First-principles data

TlPbSeF (R3m) was studied in rev-vdW-DF2, where its volume of the unit cell (hexagonal axes, Z = 6) equals 614.9 Å³ and its volume per atom equals 25.62 Å³.
orthorhombic Ti$_{3}$Al (Pmmn) was studied in PET-OMAD-S (machine-learned potential), where its volume of the unit cell equals 129.5 Å³ and its number of formula units Z equals 2.
Within DFT-PBEsol, tetragonal CrFe$_{5}$In$_{2}$ (I4/mmm) is found to have a volume of the unit cell of 211.1 Å³ and a number of formula units Z of 2.
tetragonal SrCaVO$_{4}$ (I4mm) was studied in PET-OMat-S (machine-learned potential), where its volume of the unit cell (14 atoms) equals 185.0 Å³.
InGa3N3Sb (Pm) was studied in DFT-PBEsol, where its volume of the unit cell equals 133.4 Å³, its number of formula units Z equals 1 and its volume per atom equals 16.67 Å³.
Within GFN1-xTB (tight binding), rock-salt InAs is found to have a volume of the unit cell (Z = 4) of 155.8 Å³.
triclinic MnFeCo$_{3}$Ni$_{2}$Pd (P-1) was studied in MACE-MPA-0 (machine-learned potential), where its volume of the unit cell (Z = 1) equals 95.97 Å³.
HfFeAuSi2 (I-4m2) was studied in DFT-PBEsol, where its volume of the unit cell equals 147.0 Å³ and its number of atoms in the cell equals 10.